Computed values

| compound | space group | method | result |
|---|---|---|---|
| BiHSe2O6 | Cc, monoclinic | r2SCAN+rVV10 | electron m* (∥ b) 1.2 m₀; mn* at 9° to the bc-plane normal 1.4 m₀; effective mass mn* for electrons 9° away from the c axis 3.2 m₀ |
| Mg12Ba2Si7 | P-3, trigonal | DFT (r2SCAN) | effective mass of electrons in the (001) plane 0.62 m₀; effective electron mass in the c direction 0.40 m₀ |
| Mn2NaFr3Cl8 | P-3m1, trigonal | r2SCAN+U+rVV10 | effective mass of electrons in the (001) plane 0.46 m₀; effective electron mass in the c direction 0.50 m₀ |
| ZrH2I2Br2 | C2/m | r2SCAN+rVV10 | electron m* (∥ b) 0.27 m₀; electron effective mass me* along the a direction 4.4 m₀ |
| CaCoCl4 | Cmcm | r2SCAN+U+rVV10 | electron m* (∥ b) 37 m₀ |
| Ba5O13P3 | P63/m, hexagonal | DFT (r2SCAN) | effective electron mass in the c direction 9.0 m₀ |
| Al2SnB2O6F2 | I41/amd, tetragonal | DFT (r2SCAN) | effective mass of electrons in the (001) plane 1.5 m₀; effective electron mass in the c direction 1.2 m₀ |
| RbNpI2Br6 | P-1 | r2SCAN+rVV10 | effective mass mn* for electrons 10° away from the c axis 4.3 m₀; me* at 15° from b 14 m₀; mn* at 11° to the bc-plane normal 43 m₀ |
| TiY3Rb3Se8 | R-3m, rhombohedral | r2SCAN+rVV10 | effective mass of electrons in the (001) plane 1.6 m₀; effective electron mass in the c direction 6.1 m₀ |
| PuTl2Li2Se4 | C2/m, monoclinic | r2SCAN+rVV10 | mn* at 18° to the bc-plane normal 4.2 m₀; electron m* (∥ b) 5.5 m₀; effective mass mn* for electrons 18° away from the c axis 15 m₀ |
| Fe2Rb2Cl7 | C2/m, monoclinic | r2SCAN+U+rVV10 | electron effective mass me* along the a direction 8.3 m₀ |
| ordered In0.125Al0.875N | Cm, monoclinic | DFT (r2SCAN) | mn* at 11° to the bc-plane normal 0.29 m₀; electron m* (∥ b) 0.31 m₀; effective mass mn* for electrons 11° away from the c axis 0.31 m₀ |
| TiSi2O6 | Pbca, orthorhombic | DFT (r2SCAN) | electron m* (∥ b) 9.9 m₀; electron effective mass me* along the a direction 12 m₀; effective electron mass in the c direction 20 m₀ |
| MgSeF6 | P21/c, monoclinic | DFT (r2SCAN) | electron m* (∥ b) 1.5 m₀; electron effective mass along a direction 6° from the reciprocal axis c* 1.9 m₀; electron effective mass at 6° from the a axis 2.2 m₀ |
| AgCuP2O6 | C2/c | DFT (r2SCAN) | effective mass of electrons at an angle of 23° to [101] 0.50 m₀; electron m* (∥ b) 0.68 m₀; effective mass of electrons at an angle of 21° to [10−1] 0.85 m₀ |
| MnEuLi3N3 | R-3, rhombohedral | DFT (r2SCAN) | effective mass of electrons in the (001) plane 1.1 m₀; effective electron mass in the c direction 13 m₀ |